First-principles data

* InAsS (P2₁/m, No. 11): r2SCAN cell volume V 132.7 Å³, number of formula units Z 2
* rock-salt LuS (Fm-3m): PBE cell volume V 156.3 Å³, number of atoms in the cell 8
* SiO₂ (C2, No. 5): MACE-MPA-0 (machine-learned potential) cell volume V 421.0 Å³, number of formula units Z 8, volume per atom 17.54 Å³
* MgLi₃O (Pm3̄m, No. 221): MACE-MPA-0 (machine-learned potential) cell volume V 69.18 Å³, number of formula units Z 1, volume per atom 13.84 Å³
* ordered CuIn₀.₅Ga₀.₅Se₂ (Pmn2₁, No. 31): r2SCAN cell volume V 370.2 Å³, number of atoms in the cell 16
* ordered HgS₀.₂₅Se₀.₇₅ (R3m, No. 160): PET-MAD-S 1.6 (machine-learned potential) cell volume V (hexagonal axes) 692.9 Å³, number of atoms in the cell 24
* In₄N₃As (Amm2, No. 38): PET-OMAD-S (machine-learned potential) cell volume V (16 atoms) 293.0 Å³
* Hf₃N (R3̄c, No. 167): PBEsol cell volume V (hexagonal axes) 406.3 Å³, number of atoms in the cell 24
* Bi₂In₃Au₉Sb (R3, No. 146): PBEsol cell volume V (hexagonal axes) 997.2 Å³, number of atoms in the cell 45
* Sr2ScNbO6 (P4/mmm): PET-OMAD-S (machine-learned potential) cell volume V (Z = 1) 131.4 Å³
* ordered Hf₁.₅Ti₀.₅CN (P4mm, No. 99): BEEF-vdW cell volume V 93.63 Å³, number of atoms in the cell 8, volume per atom 11.70 Å³
* ordered BiTe₀.₅Se₀.₅ (R3̄m, No. 166): optB88-vdW cell volume V (hexagonal axes, 12 atoms) 388.2 Å³
* Ga₂ZnAl₃Cu₁₀ (Amm2, No. 38): PBEsol cell volume V 397.0 Å³, number of formula units Z 2
* BPTeSe₃ (P1̄, No. 2): r2SCAN+rVV10 cell volume V (Z = 8) 1260 Å³
* Re4S3Se3Te2 (P3m1): rev-vdW-DF2 cell volume V (12 atoms) 244.2 Å³, volume per atom 20.35 Å³
* Hf₅C₂Ge₂Sn (R3m, No. 160): PBEsol cell volume V (hexagonal axes, Z = 3) 596.2 Å³, volume per atom 19.87 Å³
* VTaC₂ (Pmmn, No. 59): r2SCAN cell volume V 81.00 Å³, number of atoms in the cell 8
* GeS (Cmcm, No. 63): rev-vdW-DF2 cell volume V (Z = 4) 161.5 Å³
* wurtzite ZnSe (P63mc): MACE-MPA-0 (machine-learned potential) cell volume V (4 atoms) 95.23 Å³
* NiCu₂Al₃ (Imma, No. 74): EAM (force field) cell volume V 397.4 Å³, number of atoms in the cell 24
* Al₂NiTi (I4/mmm, No. 139): MACE-MPA-0 (machine-learned potential) cell volume V 110.2 Å³, number of atoms in the cell 8, volume per atom 13.77 Å³
* NiPtCo₆ (P6̄m2, No. 187): PET-OMat-S (machine-learned potential) cell volume V 92.07 Å³, number of atoms in the cell 8
* Pd₃NaH₄ (Cmmm, No. 65): r2SCAN cell volume V (Z = 2) 146.4 Å³
* AlPt₂HfLa (I4̄m2, No. 119): r2SCAN cell volume V 213.0 Å³, number of atoms in the cell 10, volume per atom 21.30 Å³